Calculated properties

We ran r2SCAN on W₃Si₄ in I4/mmm (+1.12% [110]/[001] shear strain) and found that its min. optical phonon freq. at Γ (imag. as negative) is 130.8 cm⁻¹.